CuMgCa [Cmcm] by r²SCAN → mean atoms-in-molecules (AIM) charge on Ca 1.29 e, mean atoms-in-molecules (AIM) charge on Mg 1.03 e, mean atoms-in-molecules (AIM) charge on Cu -2.32 e
SbAsF₈ [P2₁/m] by r2SCAN+rVV10 → mean atoms-in-molecules (AIM) charge on Sb 3.39 e, mean atoms-in-molecules (AIM) charge on As 2.14 e, mean atoms-in-molecules (AIM) charge on F -0.69 e
CuIr₂Ru [P4/mmm] by r²SCAN → mean atoms-in-molecules (AIM) charge on Ru 0.34 e, mean atoms-in-molecules (AIM) charge on Ir -0.31 e, mean atoms-in-molecules (AIM) charge on Cu 0.28 e
Np₂YK₃Te₆ [C2/m] by r2SCAN+rVV10 → mean atoms-in-molecules (AIM) charge on K 0.79 e, mean atoms-in-molecules (AIM) charge on Y 1.88 e, mean atoms-in-molecules (AIM) charge on Np 1.69 e, mean atoms-in-molecules (AIM) charge on Te -1.27 e
PtSbP [P21/c] by r²SCAN → mean atoms-in-molecules (AIM) charge on Pt -0.54 e, mean atoms-in-molecules (AIM) charge on Sb 0.64 e, mean atoms-in-molecules (AIM) charge on P -0.10 e
Ti4Co2Zn5 [P2/m] by r²SCAN → mean atoms-in-molecules (AIM) charge on Ti 1.25 e, mean atoms-in-molecules (AIM) charge on Co -1.24 e, mean atoms-in-molecules (AIM) charge on Zn -0.51 e
Tc5Si3 [I4/mcm] by r²SCAN → mean atoms-in-molecules (AIM) charge on Tc -0.11 e, mean atoms-in-molecules (AIM) charge on Si 0.18 e
In₃PtLi₃O₈ [R3̄m] by r²SCAN → mean atoms-in-molecules (AIM) charge on Li 0.91 e, mean atoms-in-molecules (AIM) charge on Pt 1.51 e, mean atoms-in-molecules (AIM) charge on In 1.89 e, mean atoms-in-molecules (AIM) charge on O -1.24 e
Zn₁₁AuLa [C2/m] by r²SCAN → mean atoms-in-molecules (AIM) charge on La 1.40 e, mean atoms-in-molecules (AIM) charge on Au -1.03 e, mean atoms-in-molecules (AIM) charge on Zn -0.03 e
ScCuS₂ [C2/m] by r²SCAN → mean atoms-in-molecules (AIM) charge on Cu 0.52 e, mean atoms-in-molecules (AIM) charge on Sc 1.84 e, mean atoms-in-molecules (AIM) charge on S -1.18 e
CuNiSr₂N [P4/mmm] by r²SCAN → mean atoms-in-molecules (AIM) charge on Sr 1.32 e, mean atoms-in-molecules (AIM) charge on Ni -0.06 e, mean atoms-in-molecules (AIM) charge on Cu -1.07 e, mean atoms-in-molecules (AIM) charge on N -1.50 e
Bi₂SnIn₂Sr [Pmc2₁] by r2SCAN+rVV10 → mean atoms-in-molecules (AIM) charge on Sr 1.36 e, mean atoms-in-molecules (AIM) charge on In 0.12 e, mean atoms-in-molecules (AIM) charge on Sn -0.19 e, mean atoms-in-molecules (AIM) charge on Bi -0.70 e
CuNi₄Ge [C2/m] by r²SCAN → mean atoms-in-molecules (AIM) charge on Ni -0.05 e, mean atoms-in-molecules (AIM) charge on Cu 0.04 e, mean atoms-in-molecules (AIM) charge on Ge 0.17 e
Cu₃La₂ [Cmcm] by r²SCAN → mean atoms-in-molecules (AIM) charge on La 1.24 e, mean atoms-in-molecules (AIM) charge on Cu -0.83 e
MnLi₆Se₄ [P6₃mc] by r²SCAN → mean atoms-in-molecules (AIM) charge on Li 0.89 e, mean atoms-in-molecules (AIM) charge on Mn 0.97 e, mean atoms-in-molecules (AIM) charge on Se -1.58 e
MnZn₂Se₃ [Cc] by r²SCAN → mean atoms-in-molecules (AIM) charge on Zn 0.84 e, mean atoms-in-molecules (AIM) charge on Mn 1.13 e, mean atoms-in-molecules (AIM) charge on Se -0.93 e
VSrKSe₄ [P2₁/m] by r2SCAN+rVV10 → mean atoms-in-molecules (AIM) charge on K 0.83 e, mean atoms-in-molecules (AIM) charge on Sr 1.52 e, mean atoms-in-molecules (AIM) charge on V 1.42 e, mean atoms-in-molecules (AIM) charge on Se -0.95 e
PdBi₂O₅ [Pnma] by r²SCAN → mean atoms-in-molecules (AIM) charge on Bi 1.91 e, mean atoms-in-molecules (AIM) charge on Pd 1.53 e, mean atoms-in-molecules (AIM) charge on O -1.07 e
Co₃HfSi₂ [P6/mmm] by r²SCAN → mean atoms-in-molecules (AIM) charge on Hf 1.82 e, mean atoms-in-molecules (AIM) charge on Co -0.70 e, mean atoms-in-molecules (AIM) charge on Si 0.14 e
Pd8CuSb2 [Immm] by r²SCAN → mean atoms-in-molecules (AIM) charge on Pd -0.20 e, mean atoms-in-molecules (AIM) charge on Cu 0.25 e, mean atoms-in-molecules (AIM) charge on Sb 0.69 e
SrZr4(PO4)6 [R-3] by r²SCAN → mean atoms-in-molecules (AIM) charge on Sr 1.74 e, mean atoms-in-molecules (AIM) charge on Zr 2.82 e, mean atoms-in-molecules (AIM) charge on P 3.91 e, mean atoms-in-molecules (AIM) charge on O -1.52 e
YCu2Sb2 [Cmcm] by r²SCAN → mean atoms-in-molecules (AIM) charge on Y 1.68 e, mean atoms-in-molecules (AIM) charge on Cu -0.10 e, mean atoms-in-molecules (AIM) charge on Sb -0.74 e
SrNa₄Si₂Te₆ [C2] by r2SCAN+rVV10 → mean atoms-in-molecules (AIM) charge on Na 0.85 e, mean atoms-in-molecules (AIM) charge on Sr 1.48 e, mean atoms-in-molecules (AIM) charge on Si 0.79 e, mean atoms-in-molecules (AIM) charge on Te -1.08 e
SrNb2As2 [I4/mmm] by r²SCAN → mean atoms-in-molecules (AIM) charge on Sr 1.45 e, mean atoms-in-molecules (AIM) charge on Nb 0.74 e, mean atoms-in-molecules (AIM) charge on As -1.46 e